DFT results

Calculations on TlBiCr2O8 (space group P-3) with r2SCAN yield an energy above the convex hull of 0.0 meV atom⁻¹, a cohesive energy of the solid of 4.48 eV per atom, a density of 5.23 g/cm³ and a heat of formation with spin-orbit effects included of -1.574 eV per atom. Calculations on a film of CaTiO3(010) [Pnma] on CuBSe2(101) [I-42d] with r2SCAN+rVV10 with HSE06 band edges yield a band offset VBM(film) − VBM(substrate) of -2.04 eV and a band offset CBM(film) − CBM(substrate) of -0.458 eV. Calculations on UO2Cl2·H2O (space group P2_1/m) with r2SCAN+rVV10 yield a conduction-band effective mass of 7.20 m₀. Calculations on interstitial Pt in cubic Y2O3 (space group Ia-3) (in the growth that favours it most) with r2SCAN with HSE06 band edges (remark: further charges may be stable) yield a formation energy E_f of the defect with charge +4 for a Fermi level at the top of the valence band of -3.62 eV, a formation energy E_f of the defect with charge +3 for a Fermi level at the top of the valence band of -2.21 eV, a formation energy E_f of the defect with charge +1 for a Fermi level at the top of the valence band of 2.22 eV and a formation energy E_f of the defect with charge 0 for a Fermi level at the top of the valence band of 4.11 eV. With BEEF-vdW, we obtain for Al substituting for Ga (site 1 of 3) in Sr2Pt3AuGa4 (space group C222) (1 in 12) a substitution energy E_sub of -0.23 eV. Calculations on FePd6Bi (space group Fm-3m) with r2SCAN yield a density of states at the Fermi energy including spin-orbit interaction of 0.20 per eV per atom. Calculations on HgBeTe2 (space group I-42d) with r2SCAN yield a calculated bandgap of 1.43 eV. With r2SCAN, we obtain for CeOs2B2 (space group Fddd) an unscreened Drude plasma frequency ħω_p of 2.50 eV, a minimum unscreened plasma energy over polarizations of 1.94 eV, a lowest volume plasmon energy Ep of 17.61 eV, a solar absorptance of an opaque sample of 48 %, a luminous transmittance T_lum for a 10 nm thin film of 22 % and a spectral width of the hyperbolic regime of 0.00 eV. Calculations on the TaB2(10-12) [P6/mmm]/PtGeSe(010) [Pca2_1] interface with r2SCAN+rVV10 yield a minimum atom–atom distance between film and substrate of 2.60 Å and an interface dipole Δ of -0.93 eV. With DD-RSH-CAM, we obtain for O vacancy in NaRhZrO4 (space group Imma) (site 8h at 0 0.05 0.25) a donor level (+1/0) above Ev of 1.55 eV, a donor level (+1/0) below Ec of 3.19 eV, an acceptor level (0/-1) above Ev of 2.51 eV, an acceptor level (0/-1) below Ec of 2.23 eV, a double acceptor level (-1/-2) above Ev of 3.84 eV and a double acceptor level (-1/-2) below Ec of 0.90 eV. With r2SCAN, we obtain for Sn(SeO3)2 (space group Pa-3) (no spin) a ΔEf of -1.14 eV per atom. With r2SCAN, we obtain for Y2MgFe2 (space group P4/mbm) a N_4d(EF) of Y in states/(eV·Y atom) of 0.59 and a N_3d(EF) of Fe in states/(eV·Fe atom) of 0.44. Calculations on InGa3O6 (space group Cm) with r2SCAN (remark: signs depend on the cell's orientation) yield a linear electrooptic coefficient r31 (electronic only) of -0.07 pm/V, a linear electrooptic coefficient r21 (electronic only) of 0.05 pm/V, a linear electrooptic coefficient r51 (electronic only) of 0.11 pm/V, a linear electrooptic coefficient r33 (electronic only) of -0.13 pm/V, a linear electrooptic coefficient r13 (electronic only) of 0.13 pm/V and a linear electrooptic coefficient r11 (electronic only) of 0.66 pm/V. With HSE06, we obtain for KLiTiF6 (space group P312) a calculated minimum direct energy gap of 7.34 eV and a calculated fundamental gap including spin–orbit effects of 7.31 eV. Calculations on La2PtCuGe2 (space group P-6m2) with r2SCAN yield an unscreened Drude plasma frequency ħω_p of 3.04 eV, a minimum unscreened plasma energy over polarizations of 0.92 eV, a lowest volume plasmon energy Ep of 13.41 eV, a localized surface plasmon resonance quality factor −ε1/ε2 at 633 nm of 0.42, a solar absorptance of an opaque sample of 47 % and a luminous transmittance T_lum for a 10 nm thin film of 49 %. Calculations on HfZn2Al (space group P4/mmm) with PBEsol yield a net magnetization of 0.00 μB per atom.